crystal; functional; remark; harmonic cV at 500 K [J/(g K)]; harmonic cV at 600 K [J/(g K)]
a-Si0.443C0.139N0.418:H (21 at.% H, ρ = 2.278 g/cm³); r2SCAN+rVV10; a learned potential made the glass; 1.11; 1.20